Calculated properties

When Ga2AlCrS6 (space group C2/c) is calculated with r2SCAN meta-GGA, the mean on site force constant (Ga) is 181 N/m, the mean on site force constant (Al) is 132 N/m, the mean on site force constant (Cr) is 188 N/m and the mean on site force constant (S) is 156 N/m.
We ran r²SCAN+rVV10 on triclinic C18H14MnN8O4 (space group #2) and found that its mean on site force constant (Mn) is 126 N/m, its mean on site force constant (C) is 817 N/m, its mean on site force constant (O) is 522 N/m, its mean on site force constant (N) is 641 N/m and its mean on site force constant (H) is 238 N/m.